{"formula": "Pb2Cd2S3Se", "sg": "#156", "xc": "GGA-PBEsol", "unit-cell volume (8 atoms) [Å³]": 237.1, "volume per atom [Å³]": 29.64}
{"formula": "Pt2Cu2Ag3", "sg": "#69", "xc": "MACE-MPA-0 (machine-learned potential)", "unit-cell volume (28 atoms) [Å³]": 435.0}